DFT results

Within r²SCAN, LuBiV2O8 (space group I-4m2) is found to have a mean Bader charge on lutetium atoms of 2.30 e, a mean Bader charge on bismuth atoms of 2.16 e, a mean Bader charge on vanadium atoms of 2.26 e and a mean Bader charge on oxygen atoms of -1.12 e.
Within r²SCAN, TbRu2P2 (space group No. 139) is found to have a cell volume per atom of 15.6 Å^3/atom.